Computed values

Formula, Space group, Case, Method, Lowest empty d level relative to the conduction band minimum (G0W0 on top of r²SCAN) [eV]
Sr2FeO3, Immm, start: r²SCAN, spin-polarised G0W0@r2SCAN, 1.07
BaMn2O3, Immm, start: r²SCAN, spin-polarised G0W0@r2SCAN, 1.00